Calculated properties

Q: What does r2SCAN meta-GGA give for monoclinic LaGa2AlS6 [C2/c]?
A: The electron effective mass is 0.98 mₑ.

Q: What does r2SCAN meta-GGA give for tetragonal BaCu2As2 [I4/mmm]?
A: The relative increase in electrical resistivity with temperature at 300 K is 0.34 % per K, the volume resistivity at 77 K is 11 uOhm cm, the ρ_wire (8 nm, 300 K, best of three axes) is 52 uOhm cm, the 300 K current-weighted mean free path of conduction electrons is 3.9 nm, the Drude lifetime τD at T = 300 K is 5.3 fs and the electronic thermal conductivity from the Wiedemann–Franz law at 300 K is 15 W/m·K.